Computed values

At the r2SCAN meta-GGA level, MoPt12Cu3 (space group P4/mmm) shows a Mo-site μ_spin magnitude (incl. SOC) of 0.30 μB and a total spin mag. moment incl. SO coupling of 0.37 μB per formula unit. According to r2SCAN meta-GGA, CoPdRhS4 (space group Imma) has an average net Bader charge per Co atom of 0.78 e, an average net Bader charge per Pd atom of 0.34 e, an average net Bader charge per Rh atom of 0.58 e and an average net Bader charge per S atom of -0.42 e.